Calculated properties

1. CuAlTe2(001)/cubic CdSe(100) heterojunction, lattice match 2: r2SCAN+rVV10 with HSE06 band edges (remark: not checked against measurements) valence band offset (CuAlTe2 relative to CdSe) 0.99 eV, conduction band offset (CuAlTe2 relative to CdSe) 1.71 eV
2. InSe(0001) (P-6m2)/SnSe2(0001) heterojunction: r2SCAN+rVV10 with HSE06 band edges valence band offset (InSe relative to SnSe2) 0.87 eV, conduction band offset (InSe relative to SnSe2) 0.70 eV
3. GdGaO3(001)/Ba3As2O8(01-12) heterojunction: r2SCAN+rVV10 with HSE06 band edges (remark: 4f levels left out) valence band offset (GdGaO3 relative to Ba3As2O8) 0.794 eV, conduction band offset (GdGaO3 relative to Ba3As2O8) 0.349 eV
4. AlAs(100)/CaS(100) heterojunction: r2SCAN+rVV10 with HSE06 band edges valence band offset (AlAs relative to CaS) 1.68 eV, conduction band offset (AlAs relative to CaS) 0.26 eV
5. Sc2S3(001)/HgI2(001) heterojunction: r2SCAN+rVV10 with HSE06 band edges valence band offset (Sc2S3 relative to HgI2) 0.576 eV, conduction band offset (Sc2S3 relative to HgI2) 0.738 eV
6. I-42d CdSnP2(100) on I-42d CdSnAs2(100), fit 2: r2SCAN+rVV10 (remark: not checked against measurements) valence band offset (CdSnP2 relative to CdSnAs2) -0.29 eV, conduction band offset (CdSnP2 relative to CdSnAs2) 0.54 eV
7. P21/m V2O5(001) on I-42d AgGaTe2(101): r2SCAN+rVV10 with HSE06 band edges valence band offset (V2O5 relative to AgGaTe2) -2.60 eV, conduction band offset (V2O5 relative to AgGaTe2) -0.82 eV
8. LiNbO2(0001)/MgO(100) heterojunction: r2SCAN+rVV10 with HSE06 band edges valence band offset (LiNbO2 relative to MgO) 3.87 eV, conduction band offset (LiNbO2 relative to MgO) -0.465 eV
9. TeO2(110)/Bi2Te3(0001) heterojunction: r2SCAN+rVV10 with HSE06 band edges valence band offset (TeO2 relative to Bi2Te3) -0.603 eV, conduction band offset (TeO2 relative to Bi2Te3) 3.26 eV
10. ZnSnSb2(110)/AgGaTe2(110) heterojunction: r2SCAN+rVV10 with dielectric-dependent hybrid r2SCAN band edges (remark: not checked against measurements) valence band offset (ZnSnSb2 relative to AgGaTe2) 0.60 eV, conduction band offset (ZnSnSb2 relative to AgGaTe2) -0.24 eV
11. YF3(101)/KYS2(0001) heterojunction: r2SCAN+rVV10 with HSE06 band edges valence band offset (YF3 relative to KYS2) -4.92 eV, conduction band offset (YF3 relative to KYS2) 2.15 eV
12. Y2O3(110)/InTaO4(110) heterojunction: r2SCAN+rVV10 with HSE06 band edges valence band offset (Y2O3 relative to InTaO4) 0.34 eV, conduction band offset (Y2O3 relative to InTaO4) 0.66 eV
13. I-42d ZnSnP2(110) on I-42d CdSnP2(110): HSE06 (remark: not checked against measurements) valence band offset (ZnSnP2 relative to CdSnP2) 0.02 eV, conduction band offset (ZnSnP2 relative to CdSnP2) 0.54 eV
14. BiOCl(001)/TiO2(112) (I41/amd) heterojunction: r2SCAN+rVV10 with HSE06 band edges valence band offset (BiOCl relative to TiO2) 0.255 eV, conduction band offset (BiOCl relative to TiO2) 0.0253 eV
15. P42/mnm MgF2(100) on F-43m ZnSe(100): r2SCAN+rVV10 with HSE06 band edges valence band offset (MgF2 relative to ZnSe) -6.20 eV, conduction band offset (MgF2 relative to ZnSe) 1.09 eV
16. MgBr2(0001)/Si(111) heterojunction: r2SCAN+rVV10 with HSE06 band edges valence band offset (MgBr2 relative to Si) -2.85 eV
17. InF3(10-11)/GeSe(100) heterojunction: r2SCAN+rVV10 with HSE06 band edges valence band offset (InF3 relative to GeSe) -5.16 eV, conduction band offset (InF3 relative to GeSe) -0.0571 eV
18. AgCuS(010)/SrO2(001) heterojunction: r2SCAN+rVV10 with HSE06 band edges valence band offset (AgCuS relative to SrO2) 0.374 eV, conduction band offset (AgCuS relative to SrO2) -3.20 eV
19. InGaZnO4(11-20)/AgAlS2(101) heterojunction: r2SCAN+rVV10 with HSE06 band edges valence band offset (InGaZnO4 relative to AgAlS2) -1.78 eV, conduction band offset (InGaZnO4 relative to AgAlS2) -1.99 eV
20. AlNbO4(001)/cubic CdS(100) heterojunction: r2SCAN+rVV10 with HSE06 band edges valence band offset (AlNbO4 relative to CdS) -3.05 eV, conduction band offset (AlNbO4 relative to CdS) -0.05 eV
21. Pnma SrCaGe(100) on F-43m AlSb(110): r2SCAN+rVV10 with HSE06 band edges valence band offset (SrCaGe relative to AlSb) 0.32 eV, conduction band offset (SrCaGe relative to AlSb) -0.38 eV
22. CuGaS2(110)/AlP(110) heterojunction: r2SCAN+rVV10 with HSE06 band edges valence band offset (CuGaS2 relative to AlP) 0.28 eV, conduction band offset (CuGaS2 relative to AlP) 0.20 eV
23. HgCdTe2(100) [zincblende (110)]/AgInTe2(110) heterojunction, lattice match 2: HSE06 (remark: not checked against measurements) valence band offset (HgCdTe2 relative to AgInTe2) -0.08 eV, conduction band offset (HgCdTe2 relative to AgInTe2) -0.42 eV
24. AlP(110)/Sc2O3(110) heterojunction: r2SCAN+rVV10 with HSE06 band edges valence band offset (AlP relative to Sc2O3) 2.15 eV, conduction band offset (AlP relative to Sc2O3) -1.27 eV